DFT results

orthorhombic BiSbSe3 [Pnma]
functional: r2SCAN+rVV10
in-plane electron mass: 0.56 m0
electron density-of-states effective mass: 0.44 m0
N$_{c}$ at 300 K: 7.4e+18 cm⁻³
energy separation to the next conduction band: 0.29 eV
effective mass of holes: 1.4 m0
hole eff. mass (in-plane): 1.1 m0

Hg2I3Cl [Pmm2]
functional: r2SCAN+rVV10
in-plane electron mass: 0.22 m0
electron density-of-states effective mass: 0.22 m0
N$_{c}$ at 300 K: 2.7e+18 cm⁻³
energy separation to the next conduction band: 1.28 eV
effective mass of holes: 0.90 m0
hole eff. mass (in-plane): 0.69 m0

triclinic YPSe$_{4}$ [P-1]
functional: r2SCAN+rVV10
in-plane electron mass: 0.62 m0
electron density-of-states effective mass: 1.4 m0
N$_{c}$ at 300 K: 4e+19 cm⁻³
energy separation to the next conduction band: 0.55 eV
effective mass of holes: 1.6 m0
hole eff. mass (in-plane): 1.4 m0

monoclinic KCeI$_{4}$ [C2/m]
functional: r2SCAN+rVV10
in-plane electron mass: 19 m0
electron density-of-states effective mass: 16 m0
N$_{c}$ at 300 K: 1.7e+21 cm⁻³
energy distance to the next-lowest conduction band with the same spin orientation: 0.01 eV
m*$_{DOS}$,h: 27 m0
effective valence band density of states (300 K): 3.4e+21 cm⁻³

monoclinic Sc$_{2}$I$_{3}$Br [C2/m]
functional: r2SCAN+rVV10
in-plane electron mass: 1.4 m0
electron density-of-states effective mass: 3.9 m0
N$_{c}$ at 300 K: 1.9e+20 cm⁻³
energy distance to the next-lowest conduction band with the same spin orientation: 0.06 eV
E$_{CBM}$(opposite spin) − E$_{CBM}$: 0.08 eV
effective mass of holes: 2.2 m0

monoclinic CdMn$_{2}$I$_{6}$ [C2/m]
functional: r2SCAN+U+rVV10
in-plane electron mass: 2.4 m0
electron density-of-states effective mass: 3.5 m0
N$_{c}$ at 300 K: 1.6e+20 cm⁻³
energy distance to the next-lowest conduction band with the same spin orientation: 0.07 eV
effective mass of holes: 2.1 m0
hole eff. mass (in-plane): 1.6 m0

NdBi3O4Br4 [Amm2]
functional: r2SCAN+rVV10
in-plane electron mass: 0.27 m0
electron density-of-states effective mass: 0.33 m0
N$_{c}$ at 300 K: 4.8e+18 cm⁻³
energy separation to the next conduction band: 1.44 eV
effective mass of holes: 2.1 m0
hole eff. mass (in-plane): 1.6 m0

IrSeI [C2/m]
functional: r2SCAN+rVV10
in-plane electron mass: 0.37 m0
electron density-of-states effective mass: 0.97 m0
N$_{c}$ at 300 K: 2.4e+19 cm⁻³
energy separation to the next conduction band: 0.23 eV
effective mass of holes: 0.90 m0
hole eff. mass (in-plane): 0.78 m0

YTeI [Pmmn]
functional: r2SCAN+rVV10
in-plane electron mass: 0.65 m0
electron density-of-states effective mass: 1.5 m0
N$_{c}$ at 300 K: 4.6e+19 cm⁻³
energy separation to the next conduction band: 0.00 eV
effective mass of holes: 0.56 m0
hole eff. mass (in-plane): 0.37 m0

monoclinic KRe$_{2}$O$_{4}$F$_{7}$ [P2/c]
functional: r2SCAN+rVV10
in-plane electron mass: 4.3 m0
electron density-of-states effective mass: 5.8 m0
N$_{c}$ at 300 K: 3.5e+20 cm⁻³
energy separation to the next conduction band: 0.00 eV
effective mass of holes: 5.8 m0
hole eff. mass (in-plane): 11 m0

orthorhombic BiAuO$_{3}$ [Pnma]
functional: r2SCAN+rVV10
in-plane electron mass: 1.0 m0
electron density-of-states effective mass: 2.7 m0
N$_{c}$ at 300 K: 1.1e+20 cm⁻³
energy separation to the next conduction band: 0.00 eV
effective mass of holes: 3.3 m0
hole eff. mass (in-plane): 2.9 m0